First-principles data

We ran r2SCAN+rVV10 on a-SiO2-GeO2-Al2O3 (molar ratio 89.7:7.2:3.1) (remark: a learned potential made the glass) and found that its mass density (ρ) is 2.296 g/cm^3, its Young's modulus E is 67.204 GPa, its avg. CN of cations is 4.000, its average bond length is 1.635 Å and its formation energy is -2.887 eV atom⁻¹. We ran r2SCAN+rVV10 with HSE06 band edges on the Eu_Al defect in cubic AlSb (aluminum antimonide) (F-43m) (at the chemical potential limit most favorable to the defect) and found that its formation energy with the Fermi level at midgap is 2.28 eV. When vanadium on the Ga site in monoclinic Ag2Ga2S3Se (C2) is calculated with r2SCAN with HSE06 band edges, the no. of unpaired e⁻ (charge +2) is 0.00, the no. of unpaired e⁻ (charge +1) is 1 and the no. of unpaired e⁻ (charge 0) is 2. We ran DFT-r2SCAN on tetragonal BiEr5Pt2 (I4/mcm) and found that its Er 5d partial density of states at the Fermi level per eV per Er atom is 0.89, its Pt 5d partial density of states at the Fermi level per eV per Pt atom is 0.13, its Bi 6s partial density of states at the Fermi level per eV per Bi atom is 0.018 and its Bi 6p partial density of states at the Fermi level per eV per Bi atom is 0.14.